When the Pm-Pd-Bi compound PmPd2Bi (space group Fm-3m, no. 225) is calculated with DFT (r2SCAN) (remark: 4f moments left out), the magnetic moment per atom is 0.0 Bohr magnetons per atom.
When Rb2O2 (rubidium oxide) (space group Cmce, no. 64) (start: HSE06) is calculated with derived from G0W0 from HSE06, the Eg(G0W0) − Eg(HSE06) is 1.55 eV.